{"compound": "tetragonal Mg2Ag6Al", "space_group": "P4_2/mnm", "method": "DFT-r2SCAN", "states at the Fermi level per eV per atom of its element (Ag 4d)": 0.031, "states at the Fermi level per eV per atom of its element (Al 3p)": 0.45}
{"compound": "rhombohedral MgHgO2", "space_group": "R-3m", "method": "DFT-r2SCAN", "calculated smallest direct gap [eV]": 2.860}
{"compound": "orthorhombic K4OF2", "space_group": "Pbam", "method": "r²SCAN shifted to the HSE06 gap", "onset of direct absorption at 1 per μm [eV]": 3.37, "calculated onset above band gap [eV]": 0.17, "onset of direct absorption at 10 per μm [eV]": 4.54, "direct absorption at 589 nm [per μm]": 0.00, "efficiency of an ideal solar cell 0.5 μm thick by direct absorption [%]": 1.8}
{"compound": "largely disordered MoY–a-HfO2 interface", "method": "r²SCAN with HSE06 band edges", "remark": "a learned potential made the glass; doubtful", "hole barrier [eV]": 4.568}
{"compound": "rhombohedral CsClF6", "space_group": "R-3m", "system": "(11-20) face, t_film = 8.6 Å", "method": "DFT-r2SCAN", "mean distance to the nearest neighbour [Å]": 1.964, "distance between the film's outermost nuclei [Å]": 8.299, "shortest distance between two atoms [Å]": 1.769}
{"compound": "rhombohedral Ag6IrF12", "space_group": "R-3", "method": "DFT-r2SCAN", "sizes of spin moments (with spin-orbit coupling, Ag) [μB]": 0.20}
{"compound": "triclinic H9Si3N", "space_group": "P-1", "method": "r²SCAN+rVV10", "energy of formation [eV/atom]": -0.16}
{"compound": "orthorhombic SnPbS2", "space_group": "Pmmm", "system": "neutral Va_{S} center (next to 6 Pb), 24-atom supercell, referenced to the pure elements", "method": "DFT-PBEsol", "defect formation energy [eV]": 2.04}
{"compound": "trigonal W3Se2S4", "space_group": "P3m1", "method": "HSE06 + SOC", "undoped Seebeck coefficient with scattering by density of states (600 K) [μV/K]": 233, "undoped Seebeck coefficient with scattering by density of states (900 K) [μV/K]": 168}
{"compound": "tetragonal Sc8Mo", "space_group": "I4/mmm", "method": "DFT-r2SCAN", "net moment [μB/atom]": 0.00}
{"compound": "monoclinic Ba2Y2O5", "space_group": "C2/m", "system": "conduction electrons", "method": "r²SCAN + SOC", "Seebeck coefficient at 600 K (doping 1e+18 per cm³) [μV/K]": -604, "Seebeck coefficient at 600 K (doping 1e+19 per cm³) [μV/K]": -406, "Seebeck coefficient at 600 K (doping 1e+20 per cm³) [μV/K]": -216, "Seebeck coefficient at 600 K (doping 1e+21 per cm³) [μV/K]": -73}
{"compound": "LiBF4·H2O", "space_group": "Pnna", "method": "DFT-r2SCAN", "remark": "has imaginary modes; without LO-TO splitting", "top optical phonon [cm-1]": 3765}